DFT results

Crystal  Symmetry  Theory  Result
monoclinic FKS2Zr  P21/m  r2SCAN+rVV10  unit-cell volume 227.1 Å³; number of atoms in the cell 10
monoclinic InSe3Y  P21/m  SevenNet-0 (machine-learned potential)  unit-cell volume (10 atoms) 321.8 Å³
hexagonal HfN2V  P-6  PBEsol  unit-cell volume (12 atoms) 120.8 Å³
CsRbMgPb  Ama2  r2SCAN  unit-cell volume 749.1 Å³; number of formula units Z 4
NaUCl5  C2/c  r2SCAN+U  unit-cell volume 888.2 Å³; number of formula units Z 4; volume per atom 31.72 Å³
triclinic CoLiNi5O8  P-1  r2SCAN  unit-cell volume (Z = 1) 138.5 Å³
Na5PdSb2  R-3m  r2SCAN  unit-cell volume (hexagonal axes, 24 atoms) 635.3 Å³
hexagonal AgSiU  P63/mmc  SevenNet-l3i5 (machine-learned potential)  unit-cell volume (6 atoms) 113.8 Å³
cubic Lu2NO  Fd-3m  SevenNet-l3i5 (machine-learned potential)  unit-cell volume (Z = 16) 829.1 Å³
InAl5N4As2  R3  LDA  unit-cell volume (hexagonal axes) 554.4 Å³; number of formula units Z 3
tetragonal ClO2Os  P4/mmm  r2SCAN  unit-cell volume 68.16 Å³; number of atoms in the cell 4; volume per atom 17.04 Å³
monoclinic AlBi3O6  P21  r2SCANh  unit-cell volume (Z = 2) 309.4 Å³